r2SCAN+rVV10 run on a-B0.216C0.693N0.091:H (12 at.% H, ρ = 2.647 g/cm³) (remark: a learned potential made the glass; the glass is under strong stress) finished: pressure P = 13.0 GPa
r2SCAN+rVV10 run on a-Si0.27C0.73:H (26 at.% H, ρ = 1.998 g/cm³) (remark: a learned potential made the glass) finished: pressure P = 0.1 GPa